| compound | symmetry | theory | volume of the conventional unit cell (hexagonal axes) [Å³] | number of atoms in the cell |
|---|---|---|---|---|
| rhombohedral ordered In0.5Ga0.5Se0.5Te0.5 | R3m | PBE+D3(BJ) | 355.5 | 12 |